compound, symmetry, method, result
orthorhombic MgWO4, Pbcn, r²SCAN, rms atomic displacement of magnesium per Cartesian direction at 0 K 0.052 Å; rms atomic displacement of tungsten per Cartesian direction at 0 K 0.027 Å; rms atomic displacement of oxygen per Cartesian direction at 0 K 0.054 Å
monoclinic Cs2Ga2As2O, C2/m, r2SCAN+rVV10, rms atomic displacement of cesium per Cartesian direction at 0 K 0.046 Å; rms atomic displacement of gallium per Cartesian direction at 0 K 0.042 Å; rms atomic displacement of arsenic per Cartesian direction at 0 K 0.043 Å; rms atomic displacement of oxygen per Cartesian direction at 0 K 0.073 Å
tetragonal Nb21S8, I4/m, r²SCAN, rms atomic displacement of niobium per Cartesian direction at 0 K 0.035 Å; rms atomic displacement of sulfur per Cartesian direction at 0 K 0.044 Å
orthorhombic Te2SO7, Pmn21, r2SCAN+rVV10, rms atomic displacement of tellurium per Cartesian direction at 0 K 0.035 Å; rms atomic displacement of sulfur per Cartesian direction at 0 K 0.044 Å; rms atomic displacement of oxygen per Cartesian direction at 0 K 0.063 Å
monoclinic InAl2Sb3, Cc, r2SCAN+rVV10, rms atomic displacement of indium per Cartesian direction at 0 K 0.043 Å; rms atomic displacement of aluminum per Cartesian direction at 0 K 0.055 Å; rms atomic displacement of antimony per Cartesian direction at 0 K 0.040 Å
cubic NiCo4S8, F-43m, r²SCAN, rms atomic displacement of nickel per Cartesian direction at 0 K 0.041 Å; rms atomic displacement of cobalt per Cartesian direction at 0 K 0.042 Å; rms atomic displacement of sulfur per Cartesian direction at 0 K 0.048 Å
orthorhombic CaTa2O6, -, r²SCAN, rms atomic displacement of calcium per Cartesian direction at 0 K 0.048 Å; rms atomic displacement of tantalum per Cartesian direction at 0 K 0.027 Å; rms atomic displacement of oxygen per Cartesian direction at 0 K 0.054 Å
In2Te5(I), Cc, r2SCAN+rVV10, rms atomic displacement of indium per Cartesian direction at 0 K 0.047 Å; rms atomic displacement of tellurium per Cartesian direction at 0 K 0.045 Å
hexagonal SrSb, P-62m, r2SCAN+rVV10, rms atomic displacement of strontium per Cartesian direction at 0 K 0.045 Å; rms atomic displacement of antimony per Cartesian direction at 0 K 0.041 Å
trigonal PdPtTeO6, P-31c, r²SCAN, rms atomic displacement of palladium per Cartesian direction at 0 K 0.034 Å; rms atomic displacement of platinum per Cartesian direction at 0 K 0.025 Å; rms atomic displacement of tellurium per Cartesian direction at 0 K 0.028 Å; rms atomic displacement of oxygen per Cartesian direction at 0 K 0.053 Å